Crystal  Space group  Method  Result
cation-ordered rock-salt Li3NbO4  -  r2SCAN  pressure shift rate of the highest-frequency vibrational mode 4.3 cm-1/GPa; γ_i of the highest-frequency mode 0.54; smallest Gruneisen parameter of phonon modes at 50 cm-1 and above 0.39; modulus of volume elasticity 104 GPa
Sr2Ca2Ag15  R-3m, No. 166  r2SCAN  d_NN(Ag–Ag) 2.80 angstrom; NN Ca–Ag separation 2.95 angstrom; NN Sr–Ag separation 3.35 angstrom
CuMgNiF6  P42nm, No. 102  HSE06  largest unsigned sphere-projected magnetic moment among nickel sites 1.75 μ_B; largest unsigned sphere-projected magnetic moment among copper sites 0.85 μ_B
BaCrThN4  P21/m  r2SCAN  E_f -1.24 eV atom⁻¹